First-principles data

amorphous HfO1.021N0.653 by r2SCAN+rVV10 (remark: a learned potential made the glass; this method failed its lab check; its conductivities tend to be low) => Allen-Feldman thermal conductivity (600 K) 0.984 W/(m K)
AgMnS2O8 (C2/m) by r2SCAN+U shifted to the HSE06 gap => refractive index at long wavelengths 2.00, electronic permittivity 4.02, refractive index at 589 nm 2.95, birefringence at long wavelengths 0.258, birefringence at 589 nm 1.801, onset of direct absorption at 1 per μm 1.84 eV